{"formula": "LaAuBi", "sg": "C2/m", "xc": "r²SCAN+rVV10", "imaginary part of the dielectric constant due to interband transitions at 3 eV": 17, "imaginary part of the dielectric constant due to interband transitions at 5 eV": 7.5}
{"formula": "orthorhombic KNa2GaO3", "sg": "Pnma", "xc": "r²SCAN + spin-orbit coupling", "VB spin splitting [meV]": 0.00, "spin-splitting parameter α of the valence band [eV Å]": 0.00, "conduction-electron spin splitting [meV]": 0.00, "SOC-induced spin-splitting parameter α (conduction band) [eV Å]": 0.00}
{"formula": "monoclinic SbAlO3", "sg": "Cm", "case": "lattice parameters set to SbGaO3 values", "xc": "r²SCAN", "mean nearest-neighbour distance [angstrom]": 1.885, "⟨dNN⟩ (Al site, 5-fold coordination) [angstrom]": 1.923}
{"formula": "PtSe2(0001) (P-3m1)/CaCN2(11-20) (R-3m)", "xc": "r²SCAN+rVV10", "shortest nearest-neighbor distance across the interface [angstrom]": 3.02, "interfacial dipole energy [eV]": 0.63}
{"formula": "orthorhombic ordered ZrSe1.5S0.5", "sg": "Pmn2_1", "xc": "r²SCAN", "refractive index for light polarized along the a axis": 3.439, "refractive index for light polarized along the b axis": 3.413, "refractive index for polarisation parallel to the c-axis": 2.341}
{"formula": "Ca2IrZn3", "sg": "R-3m", "xc": "r²SCAN", "stiffness coefficient c11 [GPa]": 123, "stiffness coefficient c12 [GPa]": 56.8, "stiffness coefficient c13 [GPa]": 60.7, "stiffness coefficient c33 [GPa]": 158, "stiffness coefficient c44 [GPa]": 43.7, "stiffness coefficient c14 [GPa]": 13.3}
{"formula": "rhombohedral ZnAlAsS", "sg": "R3m", "case": "Al-on-Zn antisite defect (AlZn), under the most favorable growth conditions for the defect", "xc": "r²SCAN with HSE06 band edges", "formation energy (EF = Eg/2) [eV]": 0.33}
{"formula": "TaPd2 on GaN(10-10)", "xc": "r²SCAN", "specific interface energy γi [J m⁻²]": 1.35}
{"formula": "Pt3Sn(111)–BaO-terminated cubic perovskite-type BaZrO3(001) interface", "xc": "r²SCAN+rVV10 with HSE06 band edges", "electron injection barrier [eV]": 2.43}
{"formula": "orthorhombic GdPS", "sg": "Pnma", "xc": "r²SCAN and PBEsol", "highest polar LO phonon frequency [1/cm]": 392}
{"formula": "orthorhombic RbAgNpSe3", "sg": "Cmcm", "xc": "r²SCAN+rVV10", "n-type DOS effective mass [m₀]": 8.4, "effective density of states for electrons at T = 300 K [per cm³]": 6.1e+20, "energy difference from the first conduction band to the next with the same spin [eV]": 0.00, "effective mass of holes [m₀]": 1.6, "density of states effective mass of holes [m₀]": 2.6, "hole effective density of states (Nv) at 300 K [per cm³]": 1.1e+20}
{"formula": "rhombohedral PbSb2Te4", "sg": "R-3m", "xc": "r²SCAN+rVV10", "computed lowest direct bandgap [eV]": 0.36}
{"formula": "orthorhombic NaCuPO4", "sg": "P2_12_12_1", "xc": "r²SCAN+U", "Cu quadrupolar coupling magnitude [MHz]": 81.9, "highest Cu NQR frequency [MHz]": 43.7, "zz component of the P electric-field-gradient tensor in its principal axis system [×10²¹ V/m²]": 1.19, "P-site field-gradient asymmetry parameter": 0.60}
{"formula": "monoclinic TaS2", "sg": "C2/m", "xc": "r²SCAN+rVV10", "Ta 5d PDOS per atom integrated over occupied states": 3.8, "S 3p PDOS per atom integrated over occupied states": 4.4, "occupied S 3p band center relative to the Fermi level [eV]": -3.95}
{"formula": "orthorhombic Ca2Zn2Sn", "sg": "Cmmm", "xc": "r²SCAN", "colour parameter L*": 80, "color coordinate a*": 6, "b*": 17, "colour coordinate C* (CIELAB)": 18}
{"formula": "Ti4Ru5Ga", "sg": "P4/mmm", "xc": "r²SCAN", "imaginary part of the dielectric constant due to interband transitions at 0.5 eV": 22, "imaginary part of the dielectric constant due to interband transitions at 0.75 eV": 13, "imaginary part of the dielectric constant due to interband transitions at 1 eV": 7.1, "imaginary part of the dielectric constant due to interband transitions at 1.25 eV": 12, "imaginary part of the dielectric constant due to interband transitions at 1.5 eV": 23, "imaginary part of the dielectric constant due to interband transitions at 2 eV": 33}
{"formula": "monoclinic C12H19Cl3O2", "sg": "P2_1", "xc": "r²SCAN+rVV10", "m*h (∥ [10−1]) [m₀]": 13, "effective hole mass parallel to b [m₀]": 28}
{"formula": "monoclinic ordered Sn0.5Ge0.25Si0.25(010)", "sg": "P2_1/m", "case": "4.3 Å layer with hydrogen surface passivation", "xc": "r²SCAN", "surface EA [eV]": 3.07}
{"formula": "Mn(NH3)2F2", "sg": "C2/m", "xc": "r²SCAN+U+rVV10", "zz component of the Mn electric-field-gradient tensor in its principal axis system [×10²¹ V/m²]": -5.09, "Mn-site field-gradient asymmetry parameter": 0.88, "Mn quadrupolar coupling magnitude [MHz]": 40.6, "highest Mn NQR frequency [MHz]": 11.0, "zz component of the N electric-field-gradient tensor in its principal axis system [×10²¹ V/m²]": -6.08, "N-site field-gradient asymmetry parameter": 0.15}
{"formula": "SmAgAs2", "sg": "P4/nmm", "case": "(100) surface, ending in SmAgAs2 over SmAgAs2", "xc": "r²SCAN", "work function Φ [eV]": 4.01}
{"formula": "TiNbO4", "sg": "Cmmm", "xc": "r²SCAN+U", "reflectivity for light of wavelength 450 nm [%]": 14, "reflectivity for light of wavelength 550 nm [%]": 9, "reflectivity for light of wavelength 633 nm [%]": 15, "reflectivity for light of wavelength 650 nm [%]": 16}
{"formula": "CdAsS2Br", "sg": "C2/m", "xc": "DFT-LDA", "me* [m₀]": 0.30}
{"formula": "Ag2MgGeS4", "sg": "I-4", "xc": "r²SCAN", "m* of holes parallel to the (001) plane [m₀]": 1.9, "c-axis hole effective mass [m₀]": 2.2}
{"formula": "orthorhombic CoNiInSb", "sg": "Pmma", "xc": "PBEsol+DMFT", "largest paramagnetic-state d-shell local moment at long times [μ_B]": 0.593, "maximum equal-time d-shell moment [μ_B]": 1.479, "mass enhancement m*/m": 1.992}